Simulation summary

ordered MgSe0.5Te0.5 (R-3m)
functional: PET-OMat-S (machine-learned potential)
lowest optical phonon at the zone centre (negative if imaginary): 70.89 cm⁻¹
mean lattice thermal conductivity at 300 K: 2.189 W/(m K)
lattice thermal conductivity across the c axis at 300 K: 2.095 W/(m K)
lattice thermal conductivity along the c axis at 300 K: 2.377 W/(m K)
mean lattice thermal conductivity at 300 K with a single isotope of each element: 2.211 W/(m K)